compound & symmetry & theory & result \\
\hline
MgLaSi & C2/m, No. 12 & r²SCAN & energy above the convex hull 66 meV per atom; cohesion energy 3.97 eV/atom; DOS(E_F) 0.39 per eV per atom; unrenormalized Sommerfeld coefficient γ_0 2.76 mJ/(mol K²); ρ 4.27 g cm⁻³ \\
Sc4BiTe3 & I4/mmm, No. 139 & r2SCAN+rVV10 & energy above the convex hull 56 meV per atom; cohesion energy 4.55 eV/atom; DOS(E_F) 0.62 per eV per atom; unrenormalized Sommerfeld coefficient γ_0 11.68 mJ/(mol K²); ρ 6.27 g cm⁻³; formation energy with SOC -1.176 eV/atom \\
LaMg4Pd & Pmma & r²SCAN & energy above the convex hull 14 meV per atom; cohesion energy 2.84 eV/atom; DOS(E_F) 0.71 per eV per atom; unrenormalized Sommerfeld coefficient γ_0 10.02 mJ/(mol K²); ρ 3.99 g cm⁻³ \\
Pd2NiVAs2 & Pmc2_1, No. 26 & r²SCAN & energy above the convex hull 37 meV per atom; cohesion energy 4.29 eV/atom; DOS(E_F) 0.38 per eV per atom; unrenormalized Sommerfeld coefficient γ_0 5.40 mJ/(mol K²); ρ 8.93 g cm⁻³ \\